Computed values

compound	space group	functional	remark	total spin moment [μB/formula unit]
CrWO4	P21/c	r²SCAN+U	-	4.00
Li6MgO4	Fd-3m	r2SCAN	-	0.00
MgMnNi2C	P4/mmm	PBEsol+SOC	not the ground state	1.36
SrSnSeS	P4mm	r²SCAN+rVV10	-	0.00
V2ZrCrN4	Pmmm	HSE06	another spin order may be lower	6.93
Hf4NiCu	P4/mmm	r2SCAN	-	0.00
vanadium(II) selenide	P6_3/mmc	r2SCAN	not the ground state	2.78
Hf3VS4Se4	Pm	HSE06+D3(BJ)	another spin order may be lower	1.14
CsInTe2	I4/mcm	r²SCAN+rVV10	-	0.00
Sr7GdMn8Se8O48	P1	r²SCAN+U	the magnetic order is undecided	8.00
Sc4GeTe4	R-3m	r2SCAN	-	0.00
Rb2MgSiO4	Pc	PBE	-	0.00